First-principles data

glassy germanium-arsenic-tellurium-sulfur (40 at.% Ge, 13 at.% As, 16 at.% Te and 31 at.% S) by r2SCAN+rVV10 (remark: a learned potential made the glass) => lattice vibrational entropy at 300 K 4.40 k_B per atom, zero-point energy (ZPE) 32.0 meV/atom